Calculated properties

## C1 Si1 Ti3 in Cmcm
SevenNet-l3i5 (machine-learned potential) results
formation energy: -0.9 eV/atom

## As1 Li2 O4 Tl1 in I-42m
optB86b-vdW results
remark: doubtful: it includes the strain energy of another functional's geometry
formation energy: -1.7 eV/atom

## As2 Pt1 Sr1 in Cmcm
PET-OMat-S (machine-learned potential) results
formation energy: -0.8 eV/atom

## NbCoGa in P-62m
r2SCAN meta-GGA results
formation energy: -0.3 eV/atom